Computed values

## orthorhombic YMnO3 (Pnma)
r²SCAN+U and HSE06 results
ν of the strongest IR band: 371 1/cm
intensity of the strongest IR band: 714 km/mol
total integrated IR intensity: 4329 km/mol
max. polar LO freq.: 705 1/cm

## Na₂AgRhBr₆ (R3)
r²SCAN+rVV10 shifted to the HSE06 gap results
calculated optical absorption onset relative to Eg: 0.33 eV
energy at which direct absorption first reaches 10 per micrometre: 2.84 eV
direct-transition absorption coefficient α(589 nm): 0.00 per μm
ideal PCE at 0.5 μm absorber thickness (direct transitions only): 9.3 %

## FeCo₂ (Cmcm)
r2SCAN meta-GGA results
shear modulus: 109 GPa
Young's modulus E: 278 GPa
Poisson's ratio (μ): 0.27
theoretical density: 8.56 g/cm³
bulk modulus (K): 200 GPa
elastic anisotropy index Aᵁ: 0.85

## Ba₅Pd₂Ag (I4/mcm)
r2SCAN meta-GGA results
calculated VBM–CBM gap: 0.00 eV

## Ca4PdPt3 (P4/mmm)
r2SCAN meta-GGA results
bulk modulus B: 75 GPa

## Zr₂Co₂Ni (Immm)
HSE06 hybrid DFT results
remark: doubtful: it relaxed to a cell whose proportions differ from the given one's by over 8%
calculated VBM–CBM gap: 0.00 eV

## CsPbBiI₆ (P312)
HSE06 hybrid DFT results
calculated direct band gap: 3.27 eV
calculated band gap with SOC: 2.14 eV
calculated minimum vertical band gap in the presence of SOC: 2.24 eV

## Rb2Li2ZrSe4 (C222)
HSE06 hybrid DFT results
calculated VBM–CBM gap: 3.22 eV

## ErZn₁₂ (I4/mmm)
r2SCAN meta-GGA results
ε2^inter(3 eV): 19
ε2^inter(5 eV): 4.5

## WRh₄Zn₃ (P4/mmm)
r2SCAN meta-GGA results
ε2^inter(0.5 eV): 34
ε2^inter(0.75 eV): 25
ε2^inter(1 eV): 27
ε2^inter(1.25 eV): 27
ε2^inter(1.5 eV): 23
ε2^inter(2 eV): 28

## Sc3AuGa5 (P-62m)
r2SCAN meta-GGA results
bulk modulus B: 102 GPa

## FeAsP (Pmn2₁), evaluated at temperature T = 300 K
r2SCAN meta-GGA results
lattice heat conductivity: 37 W/(m K)
isotopically pure lattice thermal conductivity: 38 W/(m K)
lattice thermal conductivity at a grain size of 100 nm: 22 W/(m K)
lattice heat diffusivity: 15 mm²/s
ρc_v: 2.57 MJ/(m³ K)
heat-capacity-weighted anharmonic linewidth-to-frequency ratio in percent: 0.27

## Nb₂Al (P4₂/mnm)
r2SCAN meta-GGA results
magnetization M: 0.00 μB/atom

## fluorite-type strontium fluoride, Sr vacancy (V(Sr)) diffusion, 2- charge state
HSE06 hybrid DFT results
remark: not checked against measurements
migration energy for a nearest-neighbour jump of 4.09 Å: 2.17 eV

## MoCoB₃ (Cmcm)
r2SCAN meta-GGA results
remark: metallic, and in good metals electrons carry most of the heat
K/μ: 1.73
longitudinal elastic wave velocity (vl): 8.71 km s⁻¹
shear wave velocity: 4.98 km s⁻¹
average speed of sound: 5.53 km s⁻¹
Debye temp.: 813 K
minimum lattice thermal conductivity: 2.5 W/(m K)

## TiN(001) on top of CaF₂(110)
r²SCAN+rVV10 with HSE06 band edges results
n-SBH: 2.50 eV

## InAs(100) deposited on BiCuS₂(001)
r²SCAN+rVV10 results
interfacial work of separation: 0.43 J/m²
shortest interatomic distance across the interface: 2.44 Å

## PbSnO3 (C2/m), (100) surface, 18.8 Å film
MVS results
conduction band minimum below the vacuum level: 4.31 eV

## In₂AlBAs₄ (Amm2), under an applied pressure of 1 GPa
PET-OMAD-S (machine-learned potential) results
volume per atom: 22.5 A^3/atom

## FeSi-type RuSi (P213)
G0W0@r²SCAN, before the exciton results
calculated fundamental gap from G0W0 without electron–hole interaction: 0.44 eV

## TaGe₉ (Cmcm)
r2SCAN meta-GGA results
magnetization M: 0.00 μB/atom

## holmium hydride oxide (F4̄3m)
r2SCAN meta-GGA results
remark: 4f levels left out
energy above hull (E_hull): 0.0 meV/atom
theoretical density: 8.44 g/cm³

## Ta₃Ru₄Sn (Pmmm), Ru-99 Moessbauer spectrometry
r2SCAN meta-GGA results
average Mössbauer isomer shift (IS) referenced to ruthenium metal: -0.20 mm/s

## CH₃Cl (Cmc2₁), under an applied pressure of 4.5 GPa
r²SCAN+rVV10 results
calculated minimum direct band gap: 6.320 eV